First-principles data

Within r2SCANh, cesium silver antimony chloride double perovskite is found to have a volume of the conventional unit cell of 1226 Å³ and a number of atoms in the cell of 40.
Within SCAN+rVV10, niobium disulfide (NbS2) (P6_3/mmc, #194) is found to have a volume of the unit cell (12 atoms) of 231.4 Å³.